Computed values

CsYTe4 (P4/nmm) by r2SCAN+rVV10 => cell volume V 425.9 Å³, number of atoms in the cell 12, volume per atom 35.49 Å³
HfZr2VO8 (Amm2) by DFT-PBEsol => unit cell volume 253.7 Å³, number of formula units Z 2
tribarium silicate (I4/mcm) by DFT-r2SCAN => unit cell volume 600.5 Å³, number of atoms in the cell 36
LiCdPS4 (I-4) by DFT-r2SCAN => unit cell volume 329.8 Å³, number of atoms in the cell 14
TiW (P21/m) by EAM (force field) => cell volume (Z = 2) 67.71 Å³
NaIn3 (I4/mmm) by PET-OMAD-S (machine-learned potential) => cell volume V 198.7 Å³, number of atoms in the cell 8
Be3P2Se2 (I41/amd) by r2SCAN+rVV10 => conventional cell volume 460.9 Å³, number of atoms in the cell 28
CdZnTe2 (R3m) by MACE-MPA-0 (machine-learned potential) => unit cell volume (hexagonal axes, 12 atoms) 398.8 Å³
Co2PdTe6 (P-31m) by r2SCAN+rVV10 => unit cell volume 207.9 Å³, number of atoms in the cell 9
titanium nitride (P-6m2) by DFT-PBE => cell volume V (Z = 1) 19.75 Å³, volume per atom 9.876 Å³
Hg4Tl8TeSeO2 (C2/m) by DFT-r2SCAN (remark: doubtful: it relaxed to a cell whose proportions differ from the given one's by over 8%) => cell volume 988.7 Å³, number of formula units Z 2
hafnium ditelluride (P-3m1) by PBE+D3(BJ) => cell volume 85.59 Å³, number of formula units Z 1
MgZnHfO4 (Imma) by PET-OMat-S+D3(BJ) (machine-learned potential) => cell volume 328.0 Å³, number of atoms in the cell 28
InGa2Al2As5 (Imm2) by PET-OMAD-S (machine-learned potential) => unit cell volume 476.7 Å³, number of formula units Z 2
CaPbHf2O6 (P4/mmm) by DFT-PBEsol => cell volume (10 atoms) 138.1 Å³
RaGa2O4 (P63) by DFT-r2SCAN => unit cell volume 917.8 Å³, number of atoms in the cell 56
HfSn2S4Se2 (Cm) by PET-OMAD-S+D3(BJ) (machine-learned potential) => unit cell volume 393.3 Å³, number of formula units Z 2
LiCeMg2Ge2 (P-3m1) by DFT-r2SCAN => unit-cell volume 126.7 Å³, number of formula units Z 1
wurtzite SiGe by GFN1-xTB (tight binding) => conventional cell volume 92.63 Å³, number of formula units Z 2
ordered Ta0.5Nb0.5Co2 (P-3m1) by DFT-HSE06 (remark: doubtful) => unit cell volume (12 atoms) 162.3 Å³, volume per atom 13.53 Å³
diphosphorus trisulfide (P-1) by PBE+D3(BJ) => conventional cell volume (20 atoms) 441.9 Å³
Sc3Ga3AlN7 (Cm) by DFT-PBEsol => volume of the unit cell 283.6 Å³, number of atoms in the cell 28
LaSiAs3 (Pna21) by DFT-r2SCAN => unit-cell volume (Z = 8) 975.2 Å³
RbNaTiO3 (Cmcm) by r2SCANh => cell volume (Z = 4) 355.2 Å³, volume per atom 14.80 Å³